Simulation summary

With r²SCAN, we obtain for Ba2Au3Ga4Al in P-4m2 an energy above hull (E_hull) of 58 meV atom⁻¹, an atomization energy per atom of 3.51 eV/atom, a density of states at the Fermi energy of 0.47 per eV per atom, a bare Sommerfeld coefficient of 11.1 mJ/(mol K²), a D_calc of 8.58 g/cm^3 and a formation energy with SOC of -0.597 eV/atom.
With r²SCAN, we obtain for B10 Ca2 Ni1 in Pbam an energy above hull (E_hull) of 7 meV atom⁻¹, an atomization energy per atom of 5.90 eV/atom, a density of states at the Fermi energy of 0.06 per eV per atom, a bare Sommerfeld coefficient of 1.9 mJ/(mol K²) and a D_calc of 3.17 g/cm^3.